Simulation summary

δ′-NNb
functional: DFT-r2SCAN
phonon energy below which half of the resistivity at 77 K lies: 23 meV

CaMgAu4Zn2 intermetallic (space group R-3m, no. 166)
functional: DFT-r2SCAN
states at the Fermi level per eV per atom of its element (Ca 3d): 0.40
states at the Fermi level per eV per atom of its element (Au 5d): 0.055
states at the Fermi level per eV per atom of its element (Zn 3d): 0.005

BF6P (space group P21/m, no. 11)
functional: r²SCAN+rVV10
net moment: 0.00 μB per atom

sodium silver iridium bromide NaAg2IrBr8 (space group P-1, no. 2)
functional: DFT-HSE06
sizes of the largest moments within atomic spheres (Ag): 0.28 μB
sizes of the largest moments within atomic spheres (Br): 0.17 μB